Simulation summary

Ga1 Pd4 Si3 Sr2 (space group P-4m2); r2SCAN; resistivity–mean free path product along the worst axis: 25.4 ×10⁻¹⁶ Ω m²
K(O2)4 (space group P1); r2SCAN+rVV10; net spin moment: 0.33 μB per atom
Al1 O4 Ta1 (space group Pbcn), Mg on the Al site, at the allowed chemical potentials that minimize its formation energy; r2SCAN with HSE06 band edges; formation energy with the Fermi level at midgap: 0.36 eV
Ac1 Ce1 I1 N2 (space group P21/m); r2SCAN+rVV10; Ce 5d PDOS per atom integrated over occupied states: 1.9; cerium 5d band centre (filled states only, valence band top at zero): -2.28 eV; Ce 4f PDOS per atom integrated over occupied states: 1.0; cerium 4f band centre (filled states only, valence band top at zero): -0.86 eV; Ac 6d PDOS per atom integrated over occupied states: 1.5; actinium 6d band centre (filled states only, valence band top at zero): -2.22 eV
Al3 Cr1 V4 (space group Pmmm); r2SCAN; volume per atom: 14.4 Å^3/atom
Ca1 La3 Ru1 (space group Pm-3m); r2SCAN; mean Ca Bader volume: 31.5 Å3; mean La Bader volume: 38.5 Å3; mean Ru Bader volume: 33.9 Å3
C2 Cr1 Mo2 N2 Ti1 (space group P-3m1), superlattice with 2/2 periodicity; HSE06; largest on-site spin moment: 0.593 μ_B
Au5 Ba2 Ga1 (space group I4mm); r2SCAN; principal EFG component Vzz at the Ba site: 10.7 ×10²¹ V/m²; Ba-site field-gradient asymmetry parameter: 0.15; Ba quadrupolar coupling constant CQ (absolute value): 61.0 MHz; highest zero-field quadrupole resonance frequency of the Ba nuclei: 30.6 MHz; principal EFG component Vzz at the Ga site: 2.64 ×10²¹ V/m²; Ga-site field-gradient asymmetry parameter: 0.00
Hf4 N6 Zr1 (space group Cmcm); r2SCAN, from the optical spectrum; free-carrier plasma frequency ωp: 3.54 eV
O1 Sr3 Te2 (space group C2/c); r2SCAN+rVV10 shifted to the HSE06 gap; static refractive index n(0): 2.21; electronic contribution to the dielectric constant: 4.90; RI at 589 nm: 2.34; birefringence in the long-wavelength limit: 0.046; optical anisotropy Δn (589 nm): 0.059; Abbe number Vd: 12
C16H13NO3 (space group P-1); r2SCAN+rVV10; mean C Bader volume: 9.4 Å3; mean H Bader volume: 6.1 Å3; mean O Bader volume: 16.1 Å3; mean N Bader volume: 16.0 Å3
Ag1 Tc2 Ti3 (space group P4/mmm); r2SCAN; ε1 at 633 nm: 11; imaginary part of the relative permittivity at 633 nm: 25
C21H15BrO (space group P-1); r2SCAN+rVV10; volume per atom: 10.0 Å^3/atom
In1 Rb1 Se1 Te1 (space group Fmmm); r2SCAN+rVV10; ΔHf: -0.99 eV/atom
PbGa2Br4 (space group Cmmm); r2SCAN shifted to the HSE06 gap + spin-orbit coupling; RI at 589 nm (along a): 2.60; refractive index nb at 589 nm: 2.62; index of refraction for c-polarized light (589 nm): 2.66
Mn1 Sb1 Te1 (space group P21/c); r2SCAN+rVV10; Mn-site μ_spin magnitude (incl. SOC): 4.07 μ_B; net spin magnetic moment including spin–orbit interaction: 4.00 μB per formula unit
C16H14CuIN2S3 (space group P-1); r2SCAN+rVV10 with HSE06 band edges (remark: only lower bounds); depth of the n-type pinning level below EC: 1.18 eV
Cr1 O6 Te1 Y1 (space group P-31c); r2SCAN+U and HSE06; electronic contribution to the dielectric constant: 3.79; ε0 − ε∞: 8.02; refractive index: 1.95; refractive index anisotropy (Δn): 0.154; sub-gap reflectivity R: 0.103; electronic part of the polarisability (αel): 12.7 Å³ per formula unit
stibioclaudetite (SbAsO3) (space group P21/c); r2SCAN+rVV10 and r2SCAN; Fröhlich coupling constant α for electrons: 2.09; binding energy of the electron polaron: 118 meV; conduction-band polaron mass: 1.4 m_0; Frohlich coupling strength for holes: 3.93; hole-polaron binding energy Eb: 232 meV
Am1 K1 O12 W4 (space group P4/mmm); r2SCAN+U; ΔHf: -2.32 eV/atom
Mg2Cu3Be (space group P63/mmc), (0001) surface, slab: large; r2SCAN; r2SCAN-calculated chlorine adsorption energy ΔE_Cl: -1.95 eV; ΔE_OH* (r2SCAN): -1.89 eV; ΔE(Cl*) − ΔE(OH*) computed with r2SCAN: -0.07 eV
Al2 Ba3 Cu2 F16 (space group P21); r2SCAN+U; E_above_hull: 0.0 meV atom⁻¹; D_calc: 4.82 g/cm3
ZrRu2O5 (space group Cmcm); r2SCAN (remark: the magnetic order is undecided); maximum on-site magnetic moment: 0.62 μ_B; μ0M: 0.00 T; absolute spin polarisation at the Fermi level: 0.00 %; energy gain of the FM state over the most stable alternative spin configuration: -1 meV per magnetic atom
Te4 Zr5 (space group I4/m); r2SCAN; rigidity modulus: 34.9 GPa; tensile modulus: 90.2 GPa; Poisson's ratio σ: 0.29; D_calc: 7.01 g/cm3; bulk modulus: 72.4 GPa; universal elastic anisotropy index: 0.57
Cr1 Ir1 O6 Tl1 (space group P312); HSE06; theoretical band gap in one spin channel: 2.97 eV
Sc3ZnN (space group Pm-3m); r2SCAN; volume per atom: 16.9 Å^3/atom
SrCrHO2 (space group P4/mmm); r2SCAN; principal EFG component Vzz at the Sr site: -4.72 ×10²¹ V/m²; Sr-site field-gradient asymmetry parameter: 0.00; Sr quadrupolar coupling constant CQ (absolute value): 34.8 MHz; highest zero-field quadrupole resonance frequency of the Sr nuclei: 5.80 MHz; principal EFG component Vzz at the Cr site: 6.54 ×10²¹ V/m²; Cr-site field-gradient asymmetry parameter: 0.00
F6 Li1 Pd1 Rb1 (space group P312); r2SCAN shifted to the HSE06 gap; ordinary index no at 589 nm (E ⊥ c): 1.59; index of refraction for c-polarized light (589 nm): 1.57
Co5 K1 S8 (space group C2/m); HSE06; theoretical min. direct gap: 1.61 eV; theoretical energy gap including spin-orbit interaction: 1.28 eV
Al8C3N4 (space group R-3m); r2SCAN; phonon free energy at 50 K: 92 meV atom⁻¹; phonon free energy at 100 K: 91 meV atom⁻¹; phonon free energy at 200 K: 87 meV atom⁻¹; phonon free energy at 298 K: 78 meV atom⁻¹; phonon free energy at 600 K: 20 meV atom⁻¹; phonon free energy at 1000 K: -110 meV atom⁻¹
Cu8 Ir1 (space group I4/mmm), -0.75% [110] uniaxial strain; r2SCAN; mean density of states in a window of roughly ±0.2 eV centred on EF: 0.427 states/eV per atom; E(ε) − E(0): 0.148 meV atom⁻¹; applied uniaxial stress (σ > 0 for tension): -0.554 GPa
Mo3N2Cl11 (space group Pca21); r2SCAN+U+rVV10; theoretical min. direct gap: 1.03 eV